Simulation summary

Se_N substitutional defect at the interface between Pt(001) and GaN(0001), 1.42×10¹⁴ atoms/cm²
functional: HSE06
remark: a coarse k-mesh; a lone dopant may differ; an idealized interface; the same calculation in r2SCAN failed its lab check on Si and Ge
shift of the electron barrier (doped less clean): -0.23 eV